{"formula": "Cmcm Pd3S(001) on P42/nmc HfO2(100)", "xc": "r2SCAN+rVV10 with HSE06 band edges", "remark": "this method failed a lab check: a barrier's change between two metals on one substrate", "Ec − EF at the interface [eV]": 2.71, "EF − Ev at the interface [eV]": 3.59}
{"formula": "Sn (100)–Si3N4 (0001) (β-silicon nitride type) interface", "xc": "r2SCAN+rVV10 with HSE06 band edges", "Ec − EF at the interface [eV]": 3.79}
{"formula": "Fe(110) on YF3(111) (β-YF3 structure)", "xc": "r2SCAN+rVV10 with HSE06 band edges", "Ec − EF at the interface [eV]": 3.85}
{"formula": "Fd-3m YPt2 (111) deposited on R3m InSe (0001)", "xc": "r2SCAN+rVV10 with HSE06 band edges", "remark": "this method failed a lab check: a barrier's change between two metals on one substrate", "Ec − EF at the interface [eV]": 0.59, "EF − Ev at the interface [eV]": 0.53}